Calculated properties

GGA-PBEsol run on CaPtAs2O8 (space group C2/m, monoclinic) finished: unit cell volume = 311.2 Å³, number of formula units Z = 2
PET-OMAD-S (machine-learned potential) run on sodium arsenide (Na3As) (space group P63/mmc, hexagonal) finished: unit cell volume (8 atoms) = 199.0 Å³
GGA-PBEsol run on Ti4Ir2Si3Ge (space group Cm) finished: unit cell volume (40 atoms) = 583.8 Å³
GGA-PBEsol run on gallium antimonide-I finished: cell volume V (8 atoms) = 227.9 Å³
GGA-PBEsol run on Sc2Hf3N4 (space group P-3m1, trigonal) finished: conventional cell volume = 112.7 Å³, number of atoms in the cell = 9, volume per atom = 12.52 Å³
LDA run on PuGa (space group I4/mmm, tetragonal) (remark: doubtful: it relaxed to a cell whose proportions differ from the given one's by over 8%) finished: volume of the conventional unit cell (Z = 8) = 298.5 Å³, volume per atom = 18.65 Å³
r2SCAN+rVV10 run on Nb2RhSe6 (space group C2/m, monoclinic) finished: conventional cell volume = 393.7 Å³, number of atoms in the cell = 18
GGA-PBEsol run on Ti3NbIr2 (space group Cmmm, orthorhombic) finished: unit cell volume = 180.4 Å³, number of atoms in the cell = 12, volume per atom = 15.03 Å³
r²SCAN run on Ba2LaPaO6 (space group P21/c, monoclinic) finished: unit cell volume (Z = 2) = 357.2 Å³
r²SCAN run on rock-salt cadmium oxide finished: cell volume V (8 atoms) = 104.2 Å³
r2SCAN+U run on Ca3Co2O5 (space group Pmn21, orthorhombic) finished: unit cell volume (80 atoms) = 1042 Å³, volume per atom = 13.02 Å³
PBEsol+U run on AuGaCl4 (space group I-4) finished: cell volume V (Z = 2) = 326.1 Å³
HSEsol run on dihafnium sulfide (Hf2S) (space group P63/mmc, hexagonal) finished: unit cell volume (Z = 2) = 113.6 Å³, volume per atom = 18.93 Å³
r²SCAN run on Ta2NiH2 (space group I4cm, tetragonal) finished: conventional cell volume = 201.4 Å³, number of formula units Z = 4, volume per atom = 10.07 Å³
r2SCAN+rVV10 run on Ga2RuO7 (space group P-1, triclinic) finished: unit cell volume = 493.2 Å³, number of formula units Z = 4, volume per atom = 12.33 Å³
PET-MAD-S 1.6 (machine-learned potential) run on Na3LiCa4Tl4Sn4 (space group P-43m, cubic) finished: cell volume = 430.9 Å³, number of atoms in the cell = 16